| Formula | Space group | Theory | Result |
|---|---|---|---|
| Br5 H1 I1 Zr2 | Pm | optB86b-vdW | cell volume 265.1 Å³; number of atoms in the cell 9 |
| Au4Cu3 intermetallic | I4/mmm | HSE | cell volume 213.0 Å³; number of formula units Z 2 |
| Pd4SiP | I41/amd | GGA-PBEsol | unit cell volume 361.3 Å³; number of atoms in the cell 24 |
| VMo2Si (vanadium molybdenum silicide) | P4_2/mmc | r²SCAN | conventional cell volume 112.1 Å³; number of formula units Z 2 |
| K6HCl3 | P3m1 | r²SCAN+rVV10 | conventional cell volume 365.0 Å³; number of formula units Z 1; volume per atom 36.50 Å³ |
| Li2PdAl intermetallic | F-43m | PET-OMAD-S (machine-learned potential) | unit cell volume (16 atoms) 219.7 Å³ |
| As2Te5 | C2/m | rev-vdW-DF2 | cell volume V 429.6 Å³; number of formula units Z 2; volume per atom 30.69 Å³ |
| HfZr3Pd2 intermetallic | P4mm | r²SCAN | cell volume V 357.7 Å³; number of formula units Z 3 |
| Ta3W4 intermetallic | R3 | EAM (force field) | unit cell volume (hexagonal axes, 21 atoms) 349.7 Å³ |
| Sc6Zn7 intermetallic | R-3m | HSE | unit cell volume (hexagonal axes) 730.1 Å³; number of formula units Z 3 |
| zinc-blende beryllium telluride | - | GGA-PBE | unit cell volume 181.7 Å³; number of atoms in the cell 8 |
| SnGeO2 | Pmn21 | rev-vdW-DF2 | unit cell volume (8 atoms) 145.1 Å³; volume per atom 18.13 Å³ |